PbHg3Te4 (Amm2); r2SCAN; E_form -0.17 eV/atom
SrAu₂GeSe₄ (I222), hole transport; r²SCAN + spin-orbit coupling (remark: The undoped crystal's own electrons and holes change the coefficient by 10 μV/K or more up to 10¹⁸ per cm³ at 900 K, and the second set's often at heavier doping and lower temperature too. Those values hang on the gap, and on giving electrons and holes the same relaxation time. r2SCAN usually makes a gap too narrow. HSE06 gives these bands a gap of 1.11 eV); Seebeck coefficient α for a doping density of 1e+18/cm³ at room temperature 439 uV/K; Seebeck coefficient α for a doping density of 1e+19/cm³ at room temperature 244 uV/K; Seebeck coefficient α for a doping density of 1e+20/cm³ at room temperature 83 uV/K; Seebeck coefficient α for a doping density of 1e+21/cm³ at room temperature 15 uV/K
MoZn7 (Fm-3m); r2SCAN; bulk elastic modulus 118 GPa
Ca2ScAlSe5 (Cmc21); r2SCAN; average longitudinal optical (LO) phonon energy 27 meV
P3̄m1 SrMg₂N₂(101̄1)/P4₂/mnm GeO₂(100) interface; r²SCAN+rVV10; work of separation (WoS) 0.84 J/m2; shortest film–substrate distance 2.05 angstrom; interface dipole -3.01 eV
Zr₃TaSi₄Te₄ (I4mm); r²SCAN+D3(BJ) (remark: doubtful); mixing enthalpy with respect to P4/nmm TaSiTe and P4/nmm ZrSiTe 8.803 meV atom⁻¹
Hg₃CdSeTe₃ (Pmm2); SOGGA; lowest optical phonon frequency at Γ (imaginary shown as negative) 18.21 1/cm
Na₂ThF₆ (P321), (101̄0) surface, film thickness 10.4 Å; HSE06; average nearest-neighbor distance ⟨dNN⟩ 2.270 angstrom; film thickness measured between the outermost atomic centers 8.775 angstrom; separation of the closest pair of atoms 2.214 angstrom